Simulation summary

| Formula | Symmetry | Method | MLIP-relaxed volume (no DFT relaxation) [Å3/atom] | Formation energy from a machine-learning potential on its own relaxed structure without DFT relaxation [eV atom⁻¹] | ML-potential decomposition energy (negative if stable, structure relaxed by the potential and not by DFT) [meV per atom] |
|---|---|---|---|---|---|
| Ni2Ta3B | P63/mcm | a learned potential, on a structure that the potential relaxed and DFT didn't | 14.25 | -0.047 | 418 |